Simulation summary

crystal & space group & functional & spin contribution to the magnetization [T] & experiment \\
\hline
rhombohedral Fe9 La1 Zr2 & R-3m & r2SCAN + spin-orbit coupling & 1.19 & - \\
orthorhombic Co6 Cr1 Mn5 & Immm & r2SCAN + spin-orbit coupling & 1.86 & - \\
orthorhombic Co4 Ni1 & Immm & r2SCAN + spin-orbit coupling & 1.78 & Ni0.2Co0.8 (alloy, hcp, P63/mmc): saturation magnetisation 1.635 T \\
tetragonal Al4 Ni15 Pd1 & P4/mmm & r2SCAN + spin-orbit coupling & 0.32 & - \\
monoclinic Ni3 Rh7 & C2/m & r2SCAN + spin-orbit coupling & 0.59 & - \\
orthorhombic B2 Mn1 W2 & Immm & r2SCAN + spin-orbit coupling & 0.45 & - \\
monoclinic Cr3 Fe1 P4 & Pm & r2SCAN + spin-orbit coupling & 0.26 & - \\
tetragonal Co1 Ni9 Sb2 & P4/mmm & r2SCAN + spin-orbit coupling & 0.34 & - \\